First-principles data

tetragonal CdNa₂GeO₄ [I4̄] was studied in DFT (PBEsol), where its volume of the unit cell equals 233.8 Å³ and its number of atoms in the cell equals 16.
Within r2SCAN meta-GGA, tetragonal BeZnS₂ [I4̄2d] is found to have a unit cell volume (Z = 4) of 268.8 Å³.
Within r2SCAN+rVV10, monoclinic Pb₆HBr₁₃ [C2/m] is found to have a cell volume V of 1177 Å³ and a number of formula units Z of 2.
Within r2SCAN+rVV10, tetragonal Sn₂InBr₅ [I4/mcm] is found to have a unit cell volume of 974.4 Å³ and a number of formula units Z of 4.
Within r2SCAN+D3(BJ)-ATM, orthorhombic GaZn₂PN₄ [Pmn2₁] is found to have a conventional cell volume (16 atoms) of 168.6 Å³.
cubic selenium (Se) [Pm3̄m] was studied in DFT (PBE), where its cell volume (1 atom) equals 23.52 Å³ and its volume per atom equals 23.52 Å³.
Within WC, Ti3Sn [Pm-3m] is found to have a conventional cell volume of 69.66 Å³ and a number of formula units Z of 1.
Within MACE-MPA-0 (machine-learned potential), orthorhombic cadmium zirconate (CdZrO₃) [Pnma] is found to have a volume of the unit cell of 263.1 Å³ and a number of atoms in the cell of 20.
Within WC, trigonal ScRbSbH [P3m1] is found to have a unit cell volume (4 atoms) of 120.5 Å³.
Within DFT (PBEsol), monoclinic ordered Hf₀.₅Ti₀.₅O₂ [P2/c] is found to have a unit cell volume (12 atoms) of 124.4 Å³ and a volume per atom of 10.37 Å³.
Within r2SCAN meta-GGA, GdIr5B3 [Pm] is found to have a unit-cell volume (18 atoms) of 235.1 Å³.
Within PBE+D3(BJ), MnI2 [P4/mmm] (remark: not the ground state) is found to have a unit-cell volume of 126.6 Å³ and a number of formula units Z of 1.
Within SOGGA, orthorhombic Pd₄Ni₂Ge₃ [Amm2] is found to have a cell volume V of 244.5 Å³ and a number of atoms in the cell of 18.
rhombohedral PtCo₃GeSi₃ [R3] was studied in DFT (PBE), where its volume of the conventional unit cell (hexagonal axes) equals 292.8 Å³ and its number of formula units Z equals 3.
monoclinic MnBiSbSe₂S₂ [P2₁] was studied in r2SCAN+rVV10, where its cell volume V equals 348.7 Å³ and its number of formula units Z equals 2.
Within DFT (PBEsol), zircon-type hafnium silicate is found to have a unit-cell volume of 258.4 Å³ and a number of atoms in the cell of 24.
monoclinic Zn₂Cu₄Sr₃ [C2/m] was studied in r2SCAN meta-GGA, where its cell volume equals 415.8 Å³ and its number of formula units Z equals 2.
Within DFT (PBEsol), trigonal TlSrNaCl₆ [P312] is found to have a unit cell volume (9 atoms) of 259.5 Å³.
Within r2SCAN meta-GGA, Y6NiS4 [Cmcm] is found to have a volume of the unit cell (Z = 4) of 989.1 Å³.
Within AM05, NbTa2CN2 [P-6m2] is found to have a cell volume V (Z = 1) of 64.80 Å³.
cubic ZnRh₂Ti [Fm3̄m] was studied in r2SCAN meta-GGA, where its unit cell volume equals 220.9 Å³ and its number of atoms in the cell equals 16.
Cu4Hg2Cd5S9 [C2] was studied in r2SCAN meta-GGA, where its cell volume (Z = 2) equals 887.6 Å³.
rhombohedral CuAuBa₂ [R3m] was studied in PET-OMAD-S (machine-learned potential), where its conventional cell volume (hexagonal axes, Z = 3) equals 455.6 Å³ and its volume per atom equals 37.97 Å³.
Sn4GeSiSe3S5 [P1] was studied in r2SCAN+rVV10, where its unit cell volume equals 359.0 Å³ and its number of formula units Z equals 1.